Simulation summary

r²SCAN run on TiCrIrGa (F-43m) finished: average QTAIM charge of Ti = 1.35 e, average QTAIM charge of Cr = 0.43 e, average QTAIM charge of Ir = -1.93 e, average QTAIM charge of Ga = 0.15 e
r²SCAN run on LiMgPdSn-type GaNiFeMn finished: average QTAIM charge of Mn = 0.52 e, average QTAIM charge of Fe = -0.08 e, average QTAIM charge of Ni = -0.50 e, average QTAIM charge of Ga = 0.06 e
PET-MAD-S 1.6 (machine-learned potential) run on InLuC3N6 (R3c) finished: ΔEf = -0.52 eV/atom
r²SCAN run on Mg3Ni7As4 (C2/m) finished: Drude plasma energy ħΩ_p = 2.95 eV, rms electron group velocity at EF = 2.89 ×10⁵ m/s, ρ·λ = 18.2 ×10⁻¹⁶ Ω m², lowest Drude plasma frequency = 2.32 eV, maximum plasma frequency = 3.44 eV, figure of merit ρλ along the optimal transport axis = 13.0 ×10⁻¹⁶ Ω m²
r²SCAN+rVV10 run on CuCs2SbBr6 (Fm-3m), 121Sb Mössbauer parameters finished: δIS (Sb, rel. to InSb) = -8.91 mm/s, Sb Mössbauer quadrupole coupling constant e²qQ = 0.00 mm/s
LDA run on BiMnS2Cl (010) (Pnma), 3.8 Å thick layer (remark: not the ground state) finished: E_vac − E_VBM = 5.57 eV
HSE06 run on Mn2CaBaO5 (P4/mmm) finished: maximum magnitude of the atomic-sphere moment μ(Mn) = 3.18 Bohr magnetons
r²SCAN run on PtLa2LiO6 (P21/c) finished: electron occupation of the 2p subshell per oxygen atom = 4.8, O 2p-band center vs. EF (occupied states) = -2.62 eV
r²SCAN run on VTaC (0001) (P3m1) finished: surface energy σ = 2.88 J/m²
r²SCAN+rVV10 run on AcPbO2I (P21/m) finished: atomic volume = 26.9 Å3/atom
HSE06 with spin–orbit coupling run on Be2(BO3)(OH) (Pbca), electrons finished: thermopower at 300 K for a doping level of 1e+18 cm⁻³ = -418 uV/K, thermopower at 300 K for a doping level of 1e+19 cm⁻³ = -224 uV/K, thermopower at 300 K for a doping level of 1e+20 cm⁻³ = -68 uV/K
r²SCAN shifted to the HSE06 gap run on SrHg2F8 (I422) finished: ordinary refractive index at 589 nm = 1.77, n (E ∥ c, λ = 589 nm) = 1.95
r²SCAN run on orthorhombic PdGe finished: ħω_ph at 50% of cumulative ρ(77 K) = 11 meV
HSE06 with spin–orbit coupling run on interface of ZnTe with MgS, coherently strained to (001)-oriented Zn0.5625Cd0.4375Se finished: conduction band step from ZnTe to MgS = -0.245 eV, valence band step from MgS to ZnTe = 2.53 eV, theoretical bandgap of ZnTe = 2.02 eV, theoretical bandgap of MgS = 4.31 eV
PET-MAD-S 1.6 (machine-learned potential) run on SnZnCa (F-43m) finished: lowest zone-center optical phonon frequency (negative if imaginary) = 144.8 cm⁻¹
HSE06 run on MgH4C4O6 (110) (C2/c), outermost layer H, subsurface O, from the bulk band edges finished: surface electron affinity = 2.15 eV
r²SCAN run on ZnP (P-1) finished: average Bader volume per Zn atom = 14.3 Å^3, average Bader volume per P atom = 22.2 Å^3
r²SCAN+U run on V1.5Cr0.5O3 (C2/c), random substitutional alloy finished: mean V–O NN distance = 2.02 Å, mean Cr–O NN distance = 2.00 Å
r²SCAN+rVV10 run on amorphous Ge37Te38Se25 (remark: a learned potential made the glass) finished: density = 5.030 g cm⁻³, modulus of elasticity = 21.764 GPa, average coordination number Z = 2.743, mean bond distance = 2.553 Å, formation energy = -0.042 eV/atom
HSE06 run on CrCs2P3O10 (P21/c) finished: maximum magnitude of the atomic-sphere moment μ(Cr) = 2.45 Bohr magnetons
r²SCAN run on HoPt2 (Fd-3m), (111) surface, ending in half a plane of Pt over Ho finished: surface energy σ = 1.77 J/m²
HSE06 run on Ga2Mg2S5 (P-3m1) finished: theoretical E_gap = 2.37 eV
r²SCAN run on Al6NbZr (P4/mmm) finished: ε2^inter(3 eV) = 25, ε2^inter(5 eV) = 15
r²SCAN shifted to the HSE06 gap run on perovskite GaLuO3 (Pnma) finished: n(0) = 1.99, electronic part of the relative permittivity (εel) = 3.97, real refractive index (589 nm) = 2.02, zero-frequency electronic birefringence Δn(0) = 0.032, birefringence Δn at 589 nm = 0.034, V-number = 53
r²SCAN run on amorphous Si4O5N2, N on O's site, mean over sites (remark: the same calculation in HSE06 failed its lab check in oxides; a learned potential made the glass) finished: ε(+1/0) − Ev = -0.16 eV, ε(0/−1) − Ev = 1.28 eV
r²SCAN run on La2S3O12 (C2/c) finished: elastic modulus c46 = -3.8 GPa
r²SCAN run on TmRh4Ge2 (Pnma) finished: N(EF) = 0.37 per eV per atom
r²SCAN run on Fe2Sc5Te2 (Cmcm) finished: magnetic moment = 0.00 Bohr magnetons per atom
r²SCAN+rVV10 run on VN (100) grown on ScGe2 (010) finished: work of interfacial separation = 1.64 J/m², shortest film–substrate distance = 2.22 Å, work function difference (VN minus ScGe2) = 0.93 eV
r²SCAN run on Zn3ScY2 (P4/mmm) finished: shear modulus G = 40.7 GPa, modulus of elasticity = 103 GPa, negative ratio of transverse to axial strain = 0.26, density = 5.47 g cm⁻³, bulk modulus = 70.6 GPa, A^U = 0.75
rVV10 run on TaMoSe3Te (P3m1) finished: bulk modulus K = 46 GPa
EAM (force field) run on Cu2PtNi5Co4 (I4/mmm) finished: shear modulus (VRH average) = 68.38 GPa, Young's modulus E in the Hill approximation = 180.7 GPa, frequency of the highest optical mode at Γ in the computed cell = 303.2 cm⁻¹, ΔE_mix vs. P4/mmm Co2Pt3Cu and P4/mmm Co2Ni3Cu = -13.77 meV atom⁻¹, ν (Hill average) = 0.321, longitudinal sound velocity vl (polycrystalline) = 5.002 km/s